orthorhombic La₃GeS₂ in Immm by DFT-PBEsol => density of states within about 0.2 eV of the Fermi level 0.361 states/eV per atom, shear modulus (Hill average) 42.12 GPa, Young's modulus (Hill average) 106.5 GPa, Poisson's ratio (Hill average) 0.265, longitudinal speed of sound in a polycrystal 4.746 km/s, transverse speed of sound in a polycrystal 2.686 km/s
tetragonal Pd₆GaAs in P4/mmm by DFT-r2SCAN (remark: metallic, and in good metals electrons carry most of the heat) => bulk over shear modulus 3.75, longitudinal sound speed 4.65 km/s, transverse sound speed 2.06 km/s, mean sound speed 2.33 km/s, Debye temperature 282 K, minimum lattice thermal conductivity 0.81 W/(m K)